{"compound": "Ca₂Pt₄Ge₃Si", "space_group": "#115", "method": "r²SCAN", "mean Bader basin volume (Ca) [Å³]": 13.4, "mean Bader basin volume (Pt) [Å³]": 24.1, "mean Bader basin volume (Ge) [Å³]": 15.9, "mean Bader basin volume (Si) [Å³]": 13.3}
{"compound": "Y₂CoNiSn₄", "space_group": "#6", "method": "r²SCAN", "mean Bader basin volume (Y) [Å³]": 17.2, "mean Bader basin volume (Co) [Å³]": 17.2, "mean Bader basin volume (Ni) [Å³]": 17.2, "mean Bader basin volume (Sn) [Å³]": 26.9}
{"compound": "KAgPO₄", "space_group": "#33", "method": "r²SCAN", "mean Bader basin volume (K) [Å³]": 19.1, "mean Bader basin volume (Ag) [Å³]": 17.8, "mean Bader basin volume (P) [Å³]": 3.0, "mean Bader basin volume (O) [Å³]": 16.2}
{"compound": "K₂BiSbS₄", "space_group": "#10", "method": "r²SCAN+rVV10", "mean Bader basin volume (K) [Å³]": 20.8, "mean Bader basin volume (Bi) [Å³]": 22.0, "mean Bader basin volume (Sb) [Å³]": 20.7, "mean Bader basin volume (S) [Å³]": 31.4}